DFT results

Task: estimate the HISS result for tetragonal K₇O₂Br₃ [I4/mmm, tetragonal].
Answer: HISS-predicted energy gap 2.80 eV and calculated Eg^dir − Eg (HISS) 0.00 eV

Task: estimate the r²SCAN result for MgOsO4 [I41md].
Answer: D_calc 7.19 g/cm3, atomization energy per atom 5.24 eV/atom and total density of states (TDOS) at EF 0.259 per eV per atom